Simulation summary

[DFT (r2SCAN)] HfMoC2 (P-3m1): cell volume V (4 atoms) = 47.44 Å³
[DFT-PBEsol] CoRhRu (Pmm2): unit cell volume (Z = 2) = 74.96 Å³
[hybrid DFT (HSE06)] Cs2Rb2Ag3AuS2Se2 (P1) (remark: doubtful: the cells may differ in a second way, such as a distortion that only some of them made, so their differences needn't come from the stated change): cell volume V (Z = 1) = 469.7 Å³
[DFT-PBEsol] In5AlAs4Sb2 (C222): unit-cell volume (24 atoms) = 702.2 Å³, volume per atom = 29.26 Å³